Q: What does r2SCAN meta-GGA give for Hf2CoSi2 (C2/m)?
A: The unit cell volume (20 atoms) is 307.0 Å³ and the volume per atom is 15.35 Å³.

Task: estimate the r2SCAN+rVV10 result for Sc3Ir3Co3Al2In (Imm2).
Answer: volume of the conventional unit cell (24 atoms) 348.0 Å³

Task: estimate the PBE+D3(BJ) result for In3GaTeSe3 (P3m1).
Answer: unit cell volume (8 atoms) 236.7 Å³

Q: What does N12 give for HfZr2GeO8 (P2/m)?
A: The volume of the conventional unit cell (Z = 1) is 139.6 Å³.

Task: estimate the r2SCAN meta-GGA result for Th4GeSb3 (P2/c).
Answer: unit cell volume (16 atoms) 502.9 Å³

Q: What does r2SCAN meta-GGA give for MgAlZrN3 (R3m)?
A: The volume of the conventional unit cell (hexagonal axes) is 203.2 Å³ and the number of atoms in the cell is 18.

Task: estimate the TM result for TiNbMoAl (P4mm).
Answer: volume of the unit cell 65.04 Å³ and number of atoms in the cell 4

Q: What does HSE06 hybrid DFT give for K3Cl2Br (P-3m1)?
A: The volume of the conventional unit cell is 201.6 Å³, the number of atoms in the cell is 6 and the volume per atom is 33.60 Å³.

Task: estimate the HSE06 hybrid DFT result for W2TaB2 (P4/mbm).
Answer: unit cell volume 117.5 Å³, number of formula units Z 2 and volume per atom 11.75 Å³

Q: What does SevenNet-l3i5 (machine-learned potential) give for Hf3Mo2CrN6 (P3m1) (remark: not the ground state)?
A: The unit cell volume is 129.9 Å³ and the number of atoms in the cell is 12.

Q: What does DFT-LDA give for zinc silicon nitride (P-6m2)?
A: The cell volume (Z = 1) is 44.83 Å³.

Q: What does optPBE-vdW give for Ca2In3GaTe8 (Pm)?
A: The unit cell volume is 485.7 Å³, the number of atoms in the cell is 14 and the volume per atom is 34.69 Å³.

Task: estimate the r2SCAN meta-GGA result for MgMn3Fe3P4 (P-6m2).
Answer: unit-cell volume 134.4 Å³ and number of formula units Z 1

Q: What does optB86b-vdW give for Tl2Pb2Te3 (R-3m)?
A: The cell volume V (hexagonal axes, 21 atoms) is 734.4 Å³.

Task: estimate the r2SCAN meta-GGA result for AuAlS2 (P4_2/m).
Answer: cell volume 214.1 Å³, number of formula units Z 2 and volume per atom 26.76 Å³

Task: estimate the DFT (PBEsol) result for Zr2Ta2NbNi (C2/m).
Answer: volume of the conventional unit cell (Z = 2) 218.9 Å³

Task: estimate the PET-OMAD-S (machine-learned potential) result for Hf2NbMo3 (R-3m).
Answer: unit-cell volume (hexagonal axes) 323.6 Å³, number of atoms in the cell 18 and volume per atom 17.98 Å³

Task: estimate the PET-MAD-S 1.6 (machine-learned potential) result for La2Au4GaSb (R-3m).
Answer: cell volume V (hexagonal axes) 552.9 Å³, number of atoms in the cell 24 and volume per atom 23.04 Å³

Q: What does r2SCAN meta-GGA give for Zr2TaRh (P4/mmm)?
A: The volume of the unit cell (4 atoms) is 75.72 Å³ and the volume per atom is 18.93 Å³.

Task: estimate the r2SCAN meta-GGA result for Lu3Ru2Ge3 (Cmcm).
Answer: volume of the conventional unit cell 606.1 Å³ and number of formula units Z 4

Q: What does PET-OMat-S (machine-learned potential) give for thulium oxysulfide (P-3m1)?
A: The cell volume V is 79.18 Å³, the number of atoms in the cell is 5 and the volume per atom is 15.84 Å³.

Task: estimate the DFT (PBEsol) result for Sc2TiSe4 (Cmmm).
Answer: volume of the unit cell 295.8 Å³ and number of atoms in the cell 14

Q: What does r2SCAN meta-GGA give for thorium monoarsenide (Fm-3m)?
A: The unit cell volume (Z = 4) is 217.3 Å³.

Q: What does DFT (PBEsol) give for barium sulphide (P6_3/mmc)?
A: The unit cell volume is 125.5 Å³ and the number of formula units Z is 2.